Calculations on holes in Tb2O2S [P-3m1] with HSE yield a Seebeck coefficient at 300 K (doping 1e+18 per cm³) of 613 μV/K, a Seebeck coefficient at 300 K (doping 1e+19 per cm³) of 415 μV/K, a Seebeck coefficient at 300 K (doping 1e+20 per cm³) of 221 μV/K and a Seebeck coefficient at 300 K (doping 1e+21 per cm³) of 61 μV/K. Calculations on electrons in Mg2ZnTe3 [Cc] with r²SCAN+SOC yield a Seebeck coefficient at 300 K (doping 1e+18 per cm³) of -276 μV/K, a Seebeck coefficient at 300 K (doping 1e+19 per cm³) of -108 μV/K, a Seebeck coefficient at 300 K (doping 1e+20 per cm³) of -58 μV/K and a Seebeck coefficient at 300 K (doping 1e+21 per cm³) of -54 μV/K. With r²SCAN+SOC, we obtain for holes in BaLu2O4 [Fd-3m] a Seebeck coefficient at 300 K (doping 1e+18 per cm³) of 734 μV/K, a Seebeck coefficient at 300 K (doping 1e+19 per cm³) of 536 μV/K, a Seebeck coefficient at 300 K (doping 1e+20 per cm³) of 338 μV/K and a Seebeck coefficient at 300 K (doping 1e+21 per cm³) of 151 μV/K. Calculations on holes in ScIn(BO3)2 [R-3] with HSE06+SOC yield a Seebeck coefficient at 300 K (doping 1e+18 per cm³) of 677 μV/K, a Seebeck coefficient at 300 K (doping 1e+19 per cm³) of 479 μV/K, a Seebeck coefficient at 300 K (doping 1e+20 per cm³) of 284 μV/K and a Seebeck coefficient at 300 K (doping 1e+21 per cm³) of 116 μV/K.